Computed values

| Compound | Space group | System | Theory | Remark | Result |
|---|---|---|---|---|---|
| CdZnTeSe | Cc | - | r2SCAN+rVV10 shifted to the HSE06 gap | - | refractive index (589 nm, nearly ⊥ ab plane) 2.90; refractive index along the b axis at 589 nm 2.94; refractive index at 589 nm for light polarized at 8° to a 2.94 |
| In3NiSn | C2/m | - | r²SCAN | - | N_3d(EF) of Ni in states/(eV·Ni atom) 0.33; N_5s(EF) of In in states/(eV·In atom) 0.097; N_5p(EF) of In in states/(eV·In atom) 0.33; N_5s(EF) of Sn in states/(eV·Sn atom) 0.074; N_5p(EF) of Sn in states/(eV·Sn atom) 0.43 |
| Pb2ZrTiO6 | Pmm2 | -0.75% biaxial strain in the (001) plane | PBEsol | doubtful | average electron effective mass 1.04 m_e |
| ZnAlF5 | Immm | - | r²SCAN | - | ∂Eg/∂p 30.6 meV/GPa; computed dE_g/d ln V -3.49 eV; K 114 GPa |
| NiAl2 | Fm-3m | - | SCAN+rVV10 | - | heat of formation -0.51 eV atom⁻¹ |
| AgCl6CsIr | P312 | - | r²SCAN | - | spin-wave bandwidth 110 meV |
| B4Pd5Pt | C2 | - | HSE06 | - | computed electronic band gap 0.00 eV |
| Ca2MnNbO6 | P2_1/c | - | r2SCAN+U | - | magnetic moment 0.00 μB per atom |